Computed values

RbPu2F7 (Cmmm, no. 65) / r²SCAN shifted to the HSE06 gap / refractive index at long wavelengths 1.48 / electronic permittivity 2.20 / refractive index at 589 nm 1.50 / birefringence at long wavelengths 0.011 / birefringence at 589 nm 0.014 / Abbe number 57
PZO (PbZrO3) (Cm, no. 8) / r²SCAN shifted to the HSE06 gap / refractive index at long wavelengths 2.30 / electronic permittivity 5.29 / refractive index at 589 nm 2.38 / birefringence at long wavelengths 0.034 / birefringence at 589 nm 0.039 / Abbe number 22 [experimental value: PbZrO3 (Pbam): refractive index = 2.16 (at 589 nm, least principal value), electronic permittivity = 4.8]
C14H13IN2O5 (Cc, no. 9) / r²SCAN+rVV10 shifted to the HSE06 gap / refractive index at long wavelengths 1.78 / electronic permittivity 3.16 / refractive index at 589 nm 1.82 / birefringence at long wavelengths 0.187 / birefringence at 589 nm 0.210 / Abbe number 23
BaAlCl5 (C2/c) / r²SCAN+rVV10 shifted to the HSE06 gap / refractive index at long wavelengths 1.58 / electronic permittivity 2.49 / refractive index at 589 nm 1.60 / birefringence at long wavelengths 0.040 / birefringence at 589 nm 0.044 / Abbe number 47
LiHoO2 (P21/c, no. 14) / r²SCAN shifted to the HSE06 gap / refractive index at long wavelengths 1.82 / electronic permittivity 3.31 / refractive index at 589 nm 1.85 / birefringence at long wavelengths 0.023 / birefringence at 589 nm 0.026 / Abbe number 46
C16H14S2 (P-1, no. 2) / r²SCAN+rVV10 shifted to the HSE06 gap / refractive index at long wavelengths 1.81 / electronic permittivity 3.27 / refractive index at 589 nm 1.84 / birefringence at long wavelengths 0.109 / birefringence at 589 nm 0.123 / Abbe number 41
BaSnTe2 (P21/c, no. 14) / r²SCAN+rVV10 shifted to the HSE06 gap / refractive index at long wavelengths 3.09 / electronic permittivity 9.52 / refractive index at 589 nm 4.70 / birefringence at long wavelengths 0.206 / birefringence at 589 nm 1.889 / onset of direct absorption at 1 per μm 2.00 eV
Sr2GaO3Cl (P4/nmm, no. 129) / r²SCAN shifted to the HSE06 gap / refractive index at long wavelengths 1.85 / electronic permittivity 3.41 / refractive index at 589 nm 1.88 / birefringence at long wavelengths 0.012 / birefringence at 589 nm 0.015 / Abbe number 42
Rb4CuAgP2 (C2/m, no. 12) / r²SCAN+rVV10 shifted to the HSE06 gap / refractive index at long wavelengths 2.44 / electronic permittivity 5.94 / refractive index at 589 nm 2.87 / birefringence at long wavelengths 0.358 / birefringence at 589 nm 0.704 / onset of direct absorption at 1 per μm 2.24 eV
ZnBeS2 (P-4m2) / r²SCAN shifted to the HSE06 gap / refractive index at long wavelengths 2.27 / electronic permittivity 5.14 / refractive index at 589 nm 2.34 / birefringence at long wavelengths 0.027 / birefringence at 589 nm 0.030 / Abbe number 26
KLi2AcSb2 (P-3m1, no. 164) / r²SCAN+rVV10 shifted to the HSE06 gap / refractive index at long wavelengths 2.97 / electronic permittivity 8.85 / refractive index at 589 nm 4.39 / birefringence at long wavelengths 0.037 / birefringence at 589 nm 1.323 / onset of direct absorption at 1 per μm 1.76 eV
MnSO4·5H2O (P-1) / r²SCAN+U+rVV10 shifted to the HSE06 gap / refractive index at long wavelengths 1.53 / electronic permittivity 2.33 / refractive index at 589 nm 1.54 / birefringence at long wavelengths 0.015 / birefringence at 589 nm 0.015 / Abbe number 80 [experimental value: refractive index = 1.508 (triclinic, at 589 nm, anisotropic crystal)]
C24H27N3O8SZn (P1, no. 1) / r²SCAN+rVV10 shifted to the HSE06 gap / refractive index at long wavelengths 1.78 / electronic permittivity 3.17 / refractive index at 589 nm 1.85 / birefringence at long wavelengths 0.367 / birefringence at 589 nm 0.480 / Abbe number 13
CsKTlBi (F-43m, no. 216) / r²SCAN+rVV10 shifted to the HSE06 gap / refractive index at long wavelengths 3.77 / electronic permittivity 14.2 / refractive index at 589 nm 3.64 / onset of direct absorption at 1 per μm 1.12 eV / calculated onset above band gap 0.97 eV / onset of direct absorption at 10 per μm 1.22 eV
AgBiPtS3 (P212121, no. 19) / r²SCAN shifted to the HSE06 gap + SOC / refractive index at long wavelengths 3.48 / electronic permittivity 12.1 / refractive index at 589 nm 4.14 / birefringence at long wavelengths 0.351 / birefringence at 589 nm 0.368 / onset of direct absorption at 1 per μm 1.34 eV
Ca2AlWO6 (P21/c, no. 14) / r²SCAN+U shifted to the HSE06 gap / refractive index at long wavelengths 2.15 / electronic permittivity 4.60 / refractive index at 589 nm 1.84 / birefringence at long wavelengths 0.030 / birefringence at 589 nm 0.184 / onset of direct absorption at 1 per μm 1.70 eV